Simulation summary

Formula & Symmetry & Case & Method & Result \\
\hline
Cs1 Fe2 Se3(010) & #63 & Cs-terminated, with Se beneath & r²SCAN+rVV10 & local moment on the iron atoms nearest the surface 3.21 Bohr magnetons \\
columbite-type NiV2O6 & Pbcn & (100) surface, ending in O over V & r²SCAN+U & local moment on the nickel atoms nearest the surface 1.66 Bohr magnetons \\